Task: estimate the r2SCAN with spin–orbit coupling result for Ag3PO4 (space group I-42m, No. 121) (remark: The undoped crystal's own electrons and holes change the coefficient by 10 μV/K or more up to 10¹⁹ per cm³ at 600 K and up to 10²⁰ at 900 K, and the second set's often at heavier doping and lower temperature too. Those values, of which some even have their sign reversed, hang on the gap, and on giving electrons and holes the same relaxation time. r2SCAN usually makes a gap too narrow. HSE06 gives these bands a gap of 1.64 eV).
Answer: intrinsic Seebeck coefficient at 300 K with DOS scattering -707 μV/K, intrinsic Seebeck coefficient at 600 K with DOS scattering -362 μV/K and intrinsic Seebeck coefficient at 900 K with DOS scattering -250 μV/K